Calculated properties

FrGdCdTe3 [Cmcm] | r2SCAN+rVV10 | mean Bader basin volume (Fr): 44.1 Å³ | mean Bader basin volume (Gd): 18.9 Å³ | mean Bader basin volume (Cd): 22.4 Å³ | mean Bader basin volume (Te): 47.8 Å³
HfTi6In [Amm2] | r2SCAN | mean Bader basin volume (Hf): 23.6 Å³ | mean Bader basin volume (Ti): 16.3 Å³ | mean Bader basin volume (In): 26.9 Å³
Cs2RbVCl6 [Fm-3m] | r2SCAN+U+rVV10 | mean Bader basin volume (Cs): 41.1 Å³ | mean Bader basin volume (Rb): 24.8 Å³ | mean Bader basin volume (V): 9.2 Å³ | mean Bader basin volume (Cl): 33.5 Å³
YNb4S8 [P63/mmc] | r2SCAN | mean Bader basin volume (Y): 15.1 Å³ | mean Bader basin volume (Nb): 13.2 Å³ | mean Bader basin volume (S): 25.1 Å³
3R-Lu2CCl2 | r2SCAN+rVV10 | mean Bader basin volume (Lu): 13.1 Å³ | mean Bader basin volume (C): 18.4 Å³ | mean Bader basin volume (Cl): 27.7 Å³
BaMnF4 [Cmc21] | r2SCAN+U | mean Bader basin volume (Ba): 24.2 Å³ | mean Bader basin volume (Mn): 10.0 Å³ | mean Bader basin volume (F): 15.4 Å³
NaEuMo2O8 [I-4] | r2SCAN | mean Bader basin volume (Na): 8.1 Å³ | mean Bader basin volume (Eu): 14.7 Å³ | mean Bader basin volume (Mo): 9.7 Å³ | mean Bader basin volume (O): 14.2 Å³
Ga3Ge [I4/mmm] | r2SCAN | mean Bader basin volume (Ga): 17.7 Å³ | mean Bader basin volume (Ge): 20.2 Å³
GaSe2 [P1] | r2SCAN+rVV10 | mean Bader basin volume (Ga): 13.8 Å³ | mean Bader basin volume (Se): 31.1 Å³
BaGa3Al4 [P4/mmm] | r2SCAN | mean Bader basin volume (Ba): 25.8 Å³ | mean Bader basin volume (Ga): 27.3 Å³ | mean Bader basin volume (Al): 15.1 Å³
Zr3Co2Au3 [P-62m] | r2SCAN | mean Bader basin volume (Zr): 13.4 Å³ | mean Bader basin volume (Co): 15.6 Å³ | mean Bader basin volume (Au): 22.3 Å³
BaLa2S4 [I-42d] | r2SCAN+rVV10 | mean Bader basin volume (Ba): 24.0 Å³ | mean Bader basin volume (La): 21.0 Å³ | mean Bader basin volume (S): 27.8 Å³